{"compound": "BiMg2GaO6", "space_group": "R3", "method": "DFT-r2SCAN", "highest polar longitudinal frequency [cm-1]": 663}
{"compound": "monoclinic Gd3ONSe2", "space_group": "C2/m, no. 12", "method": "r2SCAN and HSE06", "highest polar longitudinal frequency [cm-1]": 649}
{"compound": "stibnite-type bismuth trisulfide", "method": "r2SCAN and r2SCAN+rVV10", "highest polar longitudinal frequency [cm-1]": 305}
{"compound": "monoclinic AgScC2O6", "space_group": "C2/c, no. 15", "method": "DFT-r2SCAN", "highest polar longitudinal frequency [cm-1]": 1641}
{"compound": "triclinic Au2AgF12", "space_group": "P-1, no. 2", "method": "r2SCAN+rVV10 and HSE06", "highest polar longitudinal frequency [cm-1]": 679}
{"compound": "orthorhombic caesium triborate (CsB3O5)", "space_group": "P212121, no. 19", "method": "DFT-r2SCAN", "highest polar longitudinal frequency [cm-1]": 1532}
{"compound": "hexagonal Na3Y3B4O12", "space_group": "P63mc, no. 186", "method": "DFT-r2SCAN", "highest polar longitudinal frequency [cm-1]": 1409}
{"compound": "tetragonal SnTiMnO6", "space_group": "P42nm, no. 102", "method": "r2SCAN+U and HSE06", "highest polar longitudinal frequency [cm-1]": 792}